Calculated properties

* Ag2In2TeSe3 [C2]: HSE06+SOC intrinsic S at T = 600 K (DOS scattering model) -715 μV K⁻¹, intrinsic S at T = 900 K (DOS scattering model) -471 μV K⁻¹
* Ba2Ca2Sb2O [I4/mmm]: HSE06+SOC intrinsic S at T = 600 K (DOS scattering model) -209 μV K⁻¹, intrinsic S at T = 900 K (DOS scattering model) -165 μV K⁻¹